Crystal & Symmetry & Method & Result \\
\hline
Nb4B & Pmmm, #47 & r²SCAN & conventional cell volume (Z = 4) 307.2 Å³ \\
Mg4MnCd3S4Te4 & Cm, #8 & PBEsol & conventional cell volume (Z = 2) 887.2 Å³ \\
FrLi3S2 & P-3m1, #164 & r²SCAN & conventional cell volume (6 atoms) 202.0 Å³; volume per atom 33.67 Å³ \\
GaAl5P3As3 & P3m1, #156 & PBEsol & conventional cell volume (12 atoms) 259.4 Å³; volume per atom 21.62 Å³ \\